monoclinic Y₆Ge₂BiTe₃ in C2/m was studied in r2SCAN+rVV10, where its states at the Fermi level equals 0.20 per eV per atom. Within r2SCAN, monoclinic Pd₈Ga₂Sn in C2/m is found to have a states at the Fermi level of 0.36 per eV per atom. Within r2SCAN, tetragonal Ni₉RuGa₂ in P4/mmm is found to have a states at the Fermi level of 0.69 per eV per atom. monoclinic Ba₅La in P2/m was studied in r2SCAN, where its states at the Fermi level equals 1.02 per eV per atom. hexagonal Ho₂Ni₁₂P₇ in P-6 was studied in r2SCAN, where its states at the Fermi level equals 0.47 per eV per atom. Within r2SCAN, tetragonal YPd₉Zn₂ in P4/mmm is found to have a states at the Fermi level of 0.94 per eV per atom. filled skutterudite NdOs₄P₁₂ was studied in r2SCAN, where its states at the Fermi level equals 0.28 per eV per atom. orthorhombic ZrNiRhPd in Pmmm was studied in r2SCAN, where its states at the Fermi level equals 0.65 per eV per atom. Within r2SCAN, tetragonal Ti₂ReZn in P4/mmm is found to have a states at the Fermi level of 0.62 per eV per atom. tetragonal ScZrFeNi in P4mm was studied in r2SCAN, where its states at the Fermi level equals 0.56 per eV per atom. cubic Y₆Mg₂₃Rh in Fm-3m was studied in r2SCAN, where its states at the Fermi level equals 0.72 per eV per atom. tetragonal Rb₄Np₃O₁₀ in I4/mmm was studied in r2SCAN+U, where its states at the Fermi level equals 0.089 per eV per atom.